[DFT-r2SCAN] Dy-124 (Ba₂DyCu₄O₈): electronic density of states at the Fermi level N(EF) = 0.15 per eV per atom
[DFT-r2SCAN] ScRhGe (Pnma): electronic density of states at the Fermi level N(EF) = 0.34 per eV per atom
[DFT-r2SCAN] Nb₃V (No. 63): electronic density of states at the Fermi level N(EF) = 1.09 per eV per atom
[DFT-r2SCAN] Ni3IrGa4 (I4/mmm): electronic density of states at the Fermi level N(EF) = 0.42 per eV per atom
[DFT-r2SCAN] Zr₄PtCu (No. 65): electronic density of states at the Fermi level N(EF) = 0.77 per eV per atom
[DFT-r2SCAN] Nb₂Mn₃Co (No. 194): electronic density of states at the Fermi level N(EF) = 0.79 per eV per atom
[DFT-r2SCAN] IrPt5 (Cmmm): electronic density of states at the Fermi level N(EF) = 1.62 per eV per atom
[DFT-r2SCAN] Sr₂InSn₄ (No. 11): electronic density of states at the Fermi level N(EF) = 0.39 per eV per atom